Calculated properties

Crystal & Space group & Case & Method & Remark & Result \\
\hline
Cu3 Zn13 & Amm2 & - & DFT (r2SCAN) & - & product of resistivity and electron mean free path along the least favourable axis 10.7 ×10⁻¹⁶ Ω m² \\
I12 Rh1 Tb7 & R3̄ & point defect Hᵢ & hybrid DFT (HSE06) & 4f levels left out & (0/+) charge transition level above the VBM 0.13 eV; (0/+) charge transition level below the CBM 0.32 eV \\